L12 Al3Ti in Pm-3m, cubic was studied in DFT-r2SCAN, where its unit cell volume (4 atoms) equals 61.80 Å³.